Within DFT-r2SCAN, CsBe₄(BO₃)₃ (space group Pnma, #62) is found to have a shear modulus of elasticity of 52.6 GPa, a Young's modulus of 130 GPa, a Poisson's ratio (μ) of 0.24, a crystal density of 3.17 g cm⁻³, a hydrostatic bulk modulus of 73.8 GPa and a universal anisotropy index (5G_V/G_R + K_V/K_R − 6) of 1.5. When it is measured, the density is 3.176 g/cm³ (calculated from X-ray cell, X-ray diffraction).

Ca2(PO4)Cl (space group Pbcm) was studied in DFT-r2SCAN, where its shear modulus of elasticity equals 44.6 GPa, its Young's modulus equals 111 GPa, its Poisson's ratio (μ) equals 0.25, its crystal density equals 3.01 g cm⁻³, its hydrostatic bulk modulus equals 71.3 GPa and its universal anisotropy index (5G_V/G_R + K_V/K_R − 6) equals 0.22.